Calculated properties

crystal, symmetry, case, theory, result
triclinic Ge4S3Se, P-1, -, r2SCAN+rVV10, "rms vibrational amplitude of S in the a direction at 298 K 0.115 Å; RMS atomic displacement (S, b axis, 298 K) 0.115 Å; root-mean-square displacement of sulfur along the c axis at 298 K 0.114 Å"
rhombohedral Au2NiO4Rh, R-3m, (1+1) SL, PBEsol+DMFT, highest long-lived on-site d-electron moment in the paramagnetic (PM) phase 1.756 μ_B; maximum equal-time d-shell moment 1.828 μ_B